{"formula": "ZrIr", "sg": "Cmcm", "case": "(0 1 0) facet, Zr termination above Ir", "xc": "r2SCAN meta-GGA", "isotropic surface stress f (tensile positive) [N/m]": 1.7}
{"formula": "Ni3P-type Ta3Ge", "case": "(1 1 0) facet, Ta termination above Ta, Ta and Ge", "xc": "r2SCAN meta-GGA", "isotropic surface stress f (tensile positive) [N/m]": 0.2}
{"formula": "HgCd4S5", "sg": "R3m", "case": "(11-20) facet, HgCd4S5 termination above HgCd4S5", "xc": "r²SCAN+rVV10", "isotropic surface stress f (tensile positive) [N/m]": 0.2}
{"formula": "Nb5Mn4P4", "sg": "I4/m", "case": "(1 1 0) facet, half a plane of Nb termination above Nb and P", "xc": "r2SCAN meta-GGA", "isotropic surface stress f (tensile positive) [N/m]": 0.7}
{"formula": "AlB2-type YSi2", "case": "(0001) facet, half a plane of Si termination above Y", "xc": "r2SCAN meta-GGA", "isotropic surface stress f (tensile positive) [N/m]": 1.6}
{"formula": "SrCu2SiS4", "sg": "I-42m", "case": "(001) surface, ending in half a plane of Cu over 2 S", "xc": "r2SCAN meta-GGA", "isotropic surface stress f (tensile positive) [N/m]": 0.3}
{"formula": "Ba2InGa4Al3", "sg": "P-4m2", "case": "(1 1 2) facet, Al termination above Ga", "xc": "r2SCAN meta-GGA", "isotropic surface stress f (tensile positive) [N/m]": 1.5}
{"formula": "Hf5Ge3", "sg": "P63/mcm", "case": "(10-10) surface, ending in Ge over Hf", "xc": "r2SCAN meta-GGA", "isotropic surface stress f (tensile positive) [N/m]": 3.3}
{"formula": "Ti5TaC4", "sg": "C2/m", "case": "(100) surface, ending in Ti2C over TiTaC2", "xc": "r2SCAN meta-GGA", "isotropic surface stress f (tensile positive) [N/m]": 2.2}
{"formula": "rock-salt ScAs", "case": "(1 1 0) facet, half a plane of ScAs termination above ScAs", "xc": "r2SCAN meta-GGA", "isotropic surface stress f (tensile positive) [N/m]": 0.8}
{"formula": "YB3O6", "sg": "Ibam", "case": "(010) surface, ending in B over O", "xc": "r2SCAN meta-GGA", "isotropic surface stress f (tensile positive) [N/m]": -0.3}
{"formula": "Cs2CeCl6", "sg": "P-3m1", "case": "(0001) facet, Cs termination above 3 Cl", "xc": "r²SCAN+rVV10", "isotropic surface stress f (tensile positive) [N/m]": 0.0}
{"formula": "SrP2", "sg": "P21/c", "case": "(0 1 0) facet, half a plane of Sr termination above P", "xc": "r2SCAN meta-GGA", "isotropic surface stress f (tensile positive) [N/m]": 0.8}
{"formula": "Ag3SbSe2S2", "sg": "C2", "case": "(0 0 1) facet, half a plane of Ag termination above Se", "xc": "r²SCAN+rVV10", "isotropic surface stress f (tensile positive) [N/m]": -0.4}
{"formula": "La3Cu4P4O2", "sg": "I4/mmm", "case": "(1 0 1) facet, P termination above Cu and La", "xc": "r2SCAN meta-GGA", "isotropic surface stress f (tensile positive) [N/m]": 0.9}
{"formula": "MoCoP", "sg": "Pnma", "case": "(100) surface, ending in Mo over Co", "xc": "r2SCAN meta-GGA", "isotropic surface stress f (tensile positive) [N/m]": 1.0}
{"formula": "FePt2", "sg": "Cmcm", "case": "(0 0 1) facet, FePt2 termination above FePt2", "xc": "r2SCAN meta-GGA", "isotropic surface stress f (tensile positive) [N/m]": 2.3}
{"formula": "SnNb2O6", "sg": "C2/c", "case": "(1 1 0) facet, O termination above Sn, half a plane of O, Nb, 2 O and O", "xc": "r2SCAN meta-GGA", "isotropic surface stress f (tensile positive) [N/m]": 0.7}
{"formula": "Ba7Ge6", "sg": "Pnma", "case": "(121) surface, ending in Ba (out of BaGe) over Ba, half a plane of Ba4Ge4, Ba3Ge, Ge, Ge (out of BaGe) and Ba", "xc": "r2SCAN meta-GGA", "isotropic surface stress f (tensile positive) [N/m]": 0.6}
{"formula": "TiTaC2", "sg": "R-3m", "case": "(0001) facet, half a plane of Ti termination above C", "xc": "r2SCAN meta-GGA", "isotropic surface stress f (tensile positive) [N/m]": -1.1}
{"formula": "SrZnBi2", "sg": "I4/mmm", "case": "(0 0 1) facet, half a plane of Bi termination above Sr", "xc": "r²SCAN+rVV10", "isotropic surface stress f (tensile positive) [N/m]": -0.3}
{"formula": "Ag2CdGeS4", "sg": "I-42m", "case": "(0 0 1) facet, half a plane of Ag termination above 2 S", "xc": "r2SCAN meta-GGA", "isotropic surface stress f (tensile positive) [N/m]": -0.1}
{"formula": "Cu2ScO4", "sg": "C2/c", "case": "(1 1 1) facet, half a plane of Cu termination above 2 O", "xc": "r2SCAN meta-GGA", "isotropic surface stress f (tensile positive) [N/m]": 1.7}
{"formula": "alpha-Bi2O3", "case": "(1 1 -1) facet, O termination above Bi, Bi, O and BiO2", "xc": "r2SCAN meta-GGA", "isotropic surface stress f (tensile positive) [N/m]": -0.1}